Simulation summary

Compound & Space group & Theory & Remark & Result \\
\hline
BSb & F-43m & r2SCAN & - & unit cell volume (Z = 4) 145.3 Å³ \\
Si$_4$SeS$_3$ & P1 & rev-vdW-DF2 & - & unit cell volume 181.2 Å³; number of formula units Z 1 \\
Hf$_4$MnRh$_3$ & P4/mmm & r2SCAN & - & unit-cell volume (8 atoms) 134.2 Å³ \\
In$_5$NSb$_4$ & R3m & PET-OMat-S (machine-learned potential) & - & unit-cell volume (hexagonal axes) 971.9 Å³; number of atoms in the cell 30; volume per atom 32.40 Å³ \\
CoRu & P3m1 & MACE-MPA-0 (machine-learned potential) & - & volume of the conventional unit cell 75.98 Å³; number of formula units Z 3 \\
Cd$_4$BiTeSBr & I$\bar{4}$m2 & r2SCAN+SOC & - & volume of the conventional unit cell 420.2 Å³; number of formula units Z 2; volume per atom 26.26 Å³ \\
AlB$_3$As$_4$ & Imm2 & PBE+D4 & doubtful: it relaxed to a cell whose proportions differ from the given one's by over 8% & unit cell volume (16 atoms) 309.0 Å³ \\
KNaZrSe$_3$ & C2/c & r2SCAN+rVV10 & - & volume of the unit cell 700.6 Å³; number of formula units Z 4 \\
La$_6$Sb$_3$PSe$_2$ & C2/m & HSE06 & - & conventional cell volume 750.9 Å³; number of atoms in the cell 24 \\
Zr4MnP & P4/mcc & PBE & - & volume of the unit cell (12 atoms) 227.9 Å³ \\
Mg$_3$Al$_2$O$_6$ & R3m & PBEsol & - & unit-cell volume (hexagonal axes) 347.0 Å³; number of formula units Z 3 \\
SnC2O6 & C2 & CHGNet 0.3.0 (machine-learned potential) & - & unit-cell volume 190.9 Å³; number of formula units Z 2 \\
AlBN2 & P-4m2 & PET-OMat-S (machine-learned potential) & - & volume of the conventional unit cell 32.80 Å³; number of formula units Z 1; volume per atom 8.200 Å³ \\
Sc2NiAl4Ge2 & I4/mmm & r2SCAN & - & unit cell volume 302.9 Å³; number of formula units Z 2; volume per atom 16.83 Å³ \\
Hf3GaN & Cmcm & r2SCAN & - & unit cell volume 325.8 Å³; number of formula units Z 4 \\
ordered HgS$_{0.25}$Te$_{0.75}$ & R3m & r2SCAN & - & cell volume (hexagonal axes) 793.1 Å³; number of atoms in the cell 24 \\
Ti2Mo5 & C2/m & r2SCAN & - & unit-cell volume (Z = 2) 219.6 Å³; volume per atom 15.69 Å³ \\
MoAs$_2$Te$_2$ & P3m1 & r2SCAN+rVV10 & - & volume of the conventional unit cell (5 atoms) 129.2 Å³ \\
C$_{16}$H$_{10}$HgN$_4$O$_2$ & P$\bar{1}$ & HSE06+D3(BJ) & doubtful: the cell isn't fully relaxed & conventional cell volume (33 atoms) 343.5 Å³; volume per atom 10.41 Å³ \\
Tl3ScIn2Se6 & C2/m & r2SCAN+rVV10 & - & cell volume (24 atoms) 634.3 Å³ \\
BaLa$_2$CoO$_5$ & Immm & r2SCAN+U & - & cell volume (Z = 2) 280.8 Å³ \\
ScNbO4 & C2/m & r2SCAN & - & unit cell volume 328.9 Å³; number of formula units Z 4 \\
Ga2GeN & P63/mmc & r2SCAN & - & cell volume (Z = 2) 110.9 Å³ \\
VZn3 & Pm-3m & PBEsol & - & volume of the unit cell (Z = 1) 53.39 Å³ \\